Computed values

compound & symmetry & theory & formation energy [eV/atom] & measured \\
\hline
Li$_5$Fe$_4$Co$_2$As$_6$ & P4mm, tetragonal & r²SCAN & -0.42 & - \\
Mg$_2$Ni & Fm-3m, cubic & r²SCAN & 0.12 & Mg2Ni (hexagonal, P6222): formation enthalpy = -12.4 kcal/mol, or -0.179 eV/atom (298 K) \\